DFT results

SrICl (Pnma), gap: HSE06, wavelength: 589, thickness: 500 by r2SCAN+rVV10 with independent particles and HSE06's gap, at long wavelengths => index of refraction n(λ → ∞) at the independent-particle level 1.84, long-wavelength birefringence in the independent-particle approximation 0.014
pyrophanite (MnTiO3) (R-3), gap: HSE06, wavelength: 589, thickness: 500 by r2SCAN+U with independent particles and HSE06's gap, at long wavelengths => index of refraction n(λ → ∞) at the independent-particle level 2.25, long-wavelength birefringence in the independent-particle approximation 0.115 [lab value: refractive index 2.481 (at 589 nm, middle principal value), size of the birefringence 0.27 (pyrophanite, at 589 nm)]